DFT results

LuTlS<sub>2</sub> (R-3m, #166) (on the lattice of LaTlS2) was studied in HSE06, where its computed band gap equals 2.1 eV. Within r²SCAN+rVV10 shifted to the HSE06 gap, nickel phosphorus triselenide (R-3, #148) is found to have a refractive index at long wavelengths of 2.96, an electronic permittivity of 8.74, a refractive index at 589 nm of 3.41, a birefringence at long wavelengths of 0.664, a birefringence at 589 nm of 1.021 and an onset of direct absorption at 1 per μm of 2.50 eV.